Fe2CoRh in P4/mmm
functional: DFT-r2SCAN
E_above_hull: 36 meV atom⁻¹
atomization energy per atom: 5.07 eV/atom
electronic DOS g(E_F): 0.63 per eV per atom
Sommerfeld parameter γ from the bare DOS at E_F: 5.96 mJ/(mol K²)
crystallographic density D_x: 9.05 g/cc

ordered In0.5Al0.5S in C2/m
functional: r2SCAN+rVV10
heat capacity C_v at 50 K: 14.2 J/(mol K)
heat capacity C_v at 100 K: 26.0 J/(mol K)
heat capacity C_v at 200 K: 38.4 J/(mol K)
heat capacity C_v at 298 K: 43.8 J/(mol K)
heat capacity C_v at 600 K: 48.2 J/(mol K)
heat capacity C_v at 1000 K: 49.2 J/(mol K)

BaLaB12 in Fm-3m
functional: DFT-r2SCAN
E_above_hull: 1 meV atom⁻¹
atomization energy per atom: 6.30 eV/atom
electronic DOS g(E_F): 0.07 per eV per atom
Sommerfeld parameter γ from the bare DOS at E_F: 2.4 mJ/(mol K²)
crystallographic density D_x: 4.54 g/cc

ordered OsTe0.75Se1.25 in R3, element: Te
functional: r2SCAN+rVV10, harmonic, at constant volume
harmonic heat capacity C_V at 298 K (r2SCAN): 69.9 J/(mol K)